Task: estimate the r²SCAN shifted to the HSE06 gap result for Cu2ZrSeS2 (C2/m, #12).
Answer: calculated absorption onset relative to the band gap 0.52 eV, photon energy at which the direct absorption coefficient reaches 10 μm⁻¹ 2.21 eV, absorption coefficient at 589 nm from direct transitions 8.3 per μm and photovoltaic efficiency limit of a 0.5 μm film from direct optical transitions 20.1 %